Simulation summary

Q: What does Boltzmann equation in r²SCAN+U give for SrV2O5 (Pmmn)?
A: The share of the lattice thermal conductivity that is tunnelling between modes at 300 K by the Boltzmann equation in r2SCAN+U is 3.51 % and the mean width of the phonons, as a share of their frequency, in r2SCAN+U at 300 K is 1.5 %.

Task: estimate the Boltzmann equation in r²SCAN+U result for Zn2W3O8 (P6_3mc).
Answer: share of the lattice thermal conductivity that is tunnelling between modes at 300 K by the Boltzmann equation in r2SCAN+U 2.01 %, ratio of the best direction's lattice thermal conductivity to the worst's at 300 K by the Boltzmann equation in r2SCAN+U 2.09, lattice thermal conductivity in its worst direction at 300 K by the Boltzmann equation in r2SCAN+U 6.93 W/(m K), mean width of the phonons, as a share of their frequency, at 300 K by the Boltzmann equation in r2SCAN+U 1.09 % and mean lattice thermal conductivity in r2SCAN+U at 300 K 12.0 W/(m K)